DFT-r2SCAN run on HfTiMnFe [F-43m] finished: unscreened plasma energy of the conduction electrons = 5.72 eV, lowest-energy plasmon = 15.38 eV, solar absorptance of an opaque sample = 43 %, light transmittance τv of a 10 nm layer = 30 %, avg. Im ε_inter for λ from 800 to 2500 nm = 19